Q: What does r2SCAN+rVV10 give for 155Gd Mössbauer spectroscopy of orthorhombic GdYbSe3 in Cmcm, no. 63?
A: The Gd isomer shift relative to the SmPd3 source is 0.60 mm/s, the e²qQ for Gd is -4.63 mm/s, the gadolinium electric field gradient (Vzz) is -10.5 ×10²¹ V/m² and the asymmetry parameter η of the Gd EFG tensor is 0.86.